Within DFT-r2SCAN, AuCuPd in Cmcm, No. 63 is found to have an electrons per atom (filled shells, Pd 4d) of 9.5, a band centre from the Fermi level (filled shells, Pd 4d) of -2.40 eV, an electrons per atom (filled shells, Cu 3d) of 9.8, a band centre from the Fermi level (filled shells, Cu 3d) of -2.30 eV, an electrons per atom (filled shells, Au 5d) of 9.7 and a band centre from the Fermi level (filled shells, Au 5d) of -4.35 eV.

Pd$_{3}$YGe$_{2}$ in P6$_{3}$/mmc, No. 194 was studied in DFT-r2SCAN, where its reflectance (450 nm) equals 40 %, its reflectance (550 nm) equals 55 %, its reflectance (633 nm) equals 64 % and its reflectance (650 nm) equals 66 %.

Within r²SCAN+rVV10, germanium monosulfide (GeS) in P2$_{1}$/m, No. 11 (300 K) is found to have a cubic forces at classical thermal displacements percent of harmonic of 19, a four phonon percent of heat carrying phonons scattering of 7 and a tunnelling percent of conductivity of 2.

I4/mcm Mo5Si3(110) on P63/mmc BN(0001) was studied in r²SCAN+rVV10 with HSE06 band edges (remark: this method failed a lab check: a barrier's change between two metals on one substrate), where its electron barrier equals 2.77 eV and its hole barrier equals 2.75 eV.